Computed values

Mg2CuLiRb2Te4 (space group #21), sodium-on-magnesium substitution (Na_{Mg}) by r2SCAN+rVV10, against HSE06's band edges => dopant acceptor level above the valence-band top 0.62 eV, defect's deepest level, from the nearer band edge 0.62 eV